{"compound": "trigonal Ba3MgSi2O8", "space_group": "P-3", "method": "r2SCAN", "bulk over shear modulus": 1.82, "longitudinal sound speed [km/s]": 5.80, "transverse sound speed [km/s]": 3.27, "mean sound speed [km/s]": 3.63, "Debye temperature [K]": 447, "minimum lattice thermal conductivity [W/(m K)]": 1.2}
{"compound": "triclinic Ca2WN3", "space_group": "P-1", "method": "r2SCAN", "bulk over shear modulus": 2.39, "longitudinal sound speed [km/s]": 5.08, "transverse sound speed [km/s]": 2.63, "mean sound speed [km/s]": 2.95, "Debye temperature [K]": 354, "minimum lattice thermal conductivity [W/(m K)]": 0.94}
{"compound": "ZnNbF6", "space_group": "P-1", "method": "r2SCAN", "bulk over shear modulus": 1.13, "longitudinal sound speed [km/s]": 3.26, "transverse sound speed [km/s]": 2.08, "mean sound speed [km/s]": 2.29, "Debye temperature [K]": 285, "minimum lattice thermal conductivity [W/(m K)]": 0.72}
{"compound": "tetragonal NdRu2P2", "space_group": "I4/mmm", "method": "r2SCAN", "remark": "metallic, and in good metals electrons carry most of the heat", "bulk over shear modulus": 1.53, "longitudinal sound speed [km/s]": 4.97, "transverse sound speed [km/s]": 2.94, "mean sound speed [km/s]": 3.25, "Debye temperature [K]": 378, "minimum lattice thermal conductivity [W/(m K)]": 0.92}
{"compound": "BaCa3Ir", "space_group": "Pm-3m", "method": "r2SCAN", "remark": "metallic, and in good metals electrons carry most of the heat", "bulk over shear modulus": 1.88, "longitudinal sound speed [km/s]": 3.59, "transverse sound speed [km/s]": 2.00, "mean sound speed [km/s]": 2.23, "Debye temperature [K]": 200, "minimum lattice thermal conductivity [W/(m K)]": 0.38}
{"compound": "triclinic V4O7F5", "space_group": "P1", "method": "r²SCAN+U", "bulk over shear modulus": 0.69, "longitudinal sound speed [km/s]": 4.84, "transverse sound speed [km/s]": 3.41, "mean sound speed [km/s]": 3.70, "Debye temperature [K]": 474, "minimum lattice thermal conductivity [W/(m K)]": 1.2}
{"compound": "triclinic CaZrTi2O7", "space_group": "P-1", "method": "r2SCAN", "bulk over shear modulus": 1.89, "longitudinal sound speed [km/s]": 8.18, "transverse sound speed [km/s]": 4.55, "mean sound speed [km/s]": 5.07, "Debye temperature [K]": 668, "minimum lattice thermal conductivity [W/(m K)]": 1.9}
{"compound": "trigonal BaGaBi", "space_group": "P3m1", "method": "r²SCAN+rVV10", "bulk over shear modulus": 1.81, "longitudinal sound speed [km/s]": 3.04, "transverse sound speed [km/s]": 1.71, "mean sound speed [km/s]": 1.90, "Debye temperature [K]": 176, "minimum lattice thermal conductivity [W/(m K)]": 0.35}